r²SCAN gives IrPt (R-3m) a cell volume V (hexagonal axes, 6 atoms) of 88.75 Å³ and a volume per atom of 14.79 Å³.